When orthorhombic B1 C2 W2 (Imm2, no. 44) is calculated with revTPSS (remark: doubtful: it includes the strain energy of another functional's geometry), the energy of mixing from W2B3 and W2C3 in the Imm2 structure is 38.48 meV/atom.